Li2PbF6 in P-31m by GGA-PBE => D_calc 5.15 g/cm^3, energy relative to the most stable decomposition products -81 meV per atom, cohesive energy E_c 3.87 eV per atom
KTh2Te6 in I4/mmm, tetragonal by vdW-DF-cx => D_calc 7.14 g/cm^3, energy relative to the most stable decomposition products 105 meV per atom, total DOS at the Fermi energy 0.36 per eV per atom
α-cristobalite beryllium difluoride by r²SCAN => D_calc 2.23 g/cm^3, energy relative to the most stable decomposition products 5 meV per atom, cohesive energy E_c 5.35 eV per atom; vs expt.: BeF2 (amorphous): density = 1.986 g/cm³ (298 K); BeF2 (phase not stated): cohesive energy = 359.4 kcal/mol
LaRh2Si2 in I4/mmm by GGA-PBEsol => D_calc 7.771 g/cm^3, avg. NN distance r_NN 2.554 Å, length of lattice vector a 4.090 Å, cell parameter along the c axis 10.24 Å, average distance from the Rh site to its 4 nearest neighbors 2.399 Å
ZrTi3H4 in Cmmm by GGA-PBEsol => D_calc 4.75 g/cm^3, total DOS at the Fermi energy 0.57 per eV per atom
Li2AgSb in F-43m, cubic by r²SCAN => D_calc 5.59 g/cm^3, energy relative to the most stable decomposition products -6 meV per atom, cohesive energy E_c 2.65 eV per atom
RbPt3B2 in P6/mmm, hexagonal by GGA-PBE => D_calc 12.48 g/cm^3, energy relative to the most stable decomposition products 37 meV per atom, cohesive energy E_c 5.14 eV per atom, total DOS at the Fermi energy 0.24 per eV per atom
K2PdSe2 in Immm, orthorhombic by optB86b-vdW => D_calc 4.27 g/cm^3, energy relative to the most stable decomposition products -60 meV per atom
CuInP2Se6 in P31c by r2SCAN+rVV10 => D_calc 4.93 g/cm^3, energy relative to the most stable decomposition products -3 meV per atom, cohesive energy E_c 3.31 eV per atom
Ag2NbSbO6 in Imma, orthorhombic by r²SCAN => D_calc 6.28 g/cm^3, energy relative to the most stable decomposition products 39 meV per atom, cohesive energy E_c 4.76 eV per atom
Cs2LiAlF6 in Fm-3m by r²SCAN => D_calc 4.50 g/cm^3, energy relative to the most stable decomposition products 77 meV per atom, cohesive energy E_c 4.56 eV per atom
CsIn3Al2Te8 in C2/m, monoclinic by r2SCAN+rVV10 => D_calc 5.41 g/cm^3, cohesive energy E_c 3.17 eV per atom